Computed values

strontium magnesium fluoride SrMgF4 in Cmc21, interstitial strontium by DD-RSH-CAM (remark: further charges may be stable) → transition level above valence band (+1/0) 11.75 eV, transition level below conduction band (+1/0) 1.62 eV
manganese scandium hafnium sulfide MnSc2HfS6 in R3 by r2SCAN → field gradient Vzz (Mn) 0.53 ×10²¹ V/m², field gradient's asymmetry (Mn) 0.00, quadrupole coupling size (Mn) 4.25 MHz, highest NQR line (Mn) 1.28 MHz, field gradient Vzz (Hf) -1.55 ×10²¹ V/m², field gradient's asymmetry (Hf) 0.00
VMnNiPt in Pmmm by r2SCAN → unscreened plasma energy of free electrons 3.86 eV, least unscreened plasma energy over polarisations 3.60 eV, lowest plasmon 11.59 eV, sunlight absorbed by an opaque piece 40 %, daylight through a 10 nm film 9 %, width of hyperbolic range 0.00 eV
intermetallic PtGaAl2 in Cmcm by r²SCAN+rVV10 → density of states within about 0.2 eV of the Fermi level 0.230 states/eV per atom
CaAu6Ge2 in P4/mmm by r2SCAN → interband ε2 (3 eV) 11, interband ε2 (5 eV) 5.2
ordered Sr2Se0.5S2.5 in Cm by PBEsol → lowest optical phonon at the zone centre (negative if imaginary) 52.13 cm⁻¹, mean electronic relative permittivity 7.266, long-wavelength refractive index (mean over directions) 2.696
intermetallic Zr2Ru5Ga2 in Cmcm by r2SCAN → volume 15.2 Å³ per atom
iron rhodium silicide FeRhSi in P4/nmm by r2SCAN → net magnetic moment 0.00 μB per atom
Sr2CuInO3S in P4/nmm, under biaxial strain of +1.6% in the (001) plane, other dimensions fixed by PBEsol → lowest optical phonon at the zone centre (negative if imaginary) -76.04 cm⁻¹
Li2AgAsO4 in I-42m by r2SCAN → energy above hull 22 meV/atom, cohesive energy 4.15 eV/atom, density 4.65 g/cm³
GeC in P-6m2 by GFN1-xTB (tight binding) → lowest optical phonon at the zone centre (negative if imaginary) 93.71 cm⁻¹
nickel cobalt manganese sulfide NiCoMnS3 in P21/m by r²SCAN+rVV10 → field gradient Vzz (Ni) 3.38 ×10²¹ V/m², field gradient's asymmetry (Ni) 0.95, quadrupole coupling size (Ni) 13.2 MHz, highest NQR line (Ni) 7.54 MHz, field gradient Vzz (Co) -5.10 ×10²¹ V/m², field gradient's asymmetry (Co) 0.51
intermetallic Ta3Ru4Cu in Pmmm by r2SCAN → bulk modulus 260 GPa
calcium indium telluride CaInTe2 in P4/mmm by r²SCAN+rVV10 → daylight through a 10 nm film 43 %, width of hyperbolic range 0.20 eV, mean interband ε2 from 800 to 2500 nm 0.06
hafnium iron antimonide Hf6FeSb2 in P-62m by r2SCAN → formation energy -0.44 eV per atom
intermetallic V2CrMn in P4/mmm by r2SCAN → lattice constant a 4.066 Å, lattice constant c 2.872 Å, density 7.303 g/cm³, mean distance to the nearest neighbour 2.489 Å
Cs2SnGeI6 in Fm-3m by r²SCAN+rVV10 → nearest neighbours (Ge–I) 2.94 Å, nearest neighbours (Sn–I) 3.07 Å, nearest neighbours (Cs–I) 4.25 Å
intermetallic Y3Al4 in Immm by r2SCAN → unscreened plasma energy of free electrons 3.79 eV, least unscreened plasma energy over polarisations 2.63 eV, lowest plasmon 13.98 eV, plasmonic quality −ε1/ε2 at 633 nm 0.03, sunlight absorbed by an opaque piece 46 %, daylight through a 10 nm film 30 %
CoAuTe4 in C2/m by r²SCAN+rVV10 → mean Bader charge (Co) 0.16 e, mean Bader charge (Au) -0.30 e, mean Bader charge (Te) 0.03 e
Ba3Zn2Bi4 in C2/m by r²SCAN+rVV10 → interband ε2 (3 eV) 16, interband ε2 (5 eV) 6.0
MgGeAs2 (100) (I-42d)/MgGeP2 (001) (I-42d), coincidence cell 4 by r²SCAN+rVV10 (remark: not checked against measurements) → valence offset (film less substrate) 0.24 eV, conduction offset (film less substrate) -0.23 eV
Ca4LaB3O10 in Cm, at 10 GPa by G0W0+BSE (remark: doubtful) → binding energy of the lowest direct exciton 1.013 eV, energy of the lowest bright exciton 6.485 eV, refractive index at 589 nm with excitons 1.784
Ba2SiTe2Se2 in P21/m, 300 K by r²SCAN+rVV10 → frequency below which heat is carried (50%) 29 cm-1, frequency below which heat is carried (90%) 88 cm-1
Co3Si/a-HfO2 gate stack by r2SCAN (remark: a learned potential made the glass) → work function of the parted electrode 4.311 eV, unrelaxed work of separation 1.805 J/m²
Y2NiRh in Amm2 by r2SCAN → elastic constant (C44) 36.6 GPa, elastic constant (C55) 43.9 GPa, elastic constant (C66) 38.1 GPa
L12 Ti3Al(110) surface, terminated by half a layer of TiAl over 2 Ti by r2SCAN → work function 4.08 eV
Nb2GeB in P63/mmc by r2SCAN → absorption of a small sphere in water (400 to 700 nm) 11 μm²/μm³, absorption of a small sphere in water (700 to 1350 nm) 5.4 μm²/μm³
silver copper titanium sulfide AgCu2TiS4 in I-42m by LDA → density of states within about 0.4 eV of the Fermi level 0.634 states/eV per atom
bismuth vanadium telluride Bi2VTe5 in P-1 by r²SCAN+rVV10 → formation energy -0.32 eV per atom
ZnGePAs(010) surface in Cc, film 3.9 angstroms in thickness by r2SCAN → computed smallest direct gap 1.447 eV
AlGeTe in R-3m by r²SCAN+D4 → exfoliation energy 12.1 meV/Å², exfoliation energy without the dispersion term 3 meV/Å²
yttrium bismuth antimonide Y10Bi3Sb3 in P-62m by r²SCAN+rVV10 → states at Fermi level with spin-orbit coupling 0.59 per eV per atom